First-principles data

MACE-MPA-0 (machine-learned potential) predicts that Fe3MnNi2B6 in Amm2, no. 38 has a cell volume V of 187.7 Å³ and a number of atoms in the cell of 24.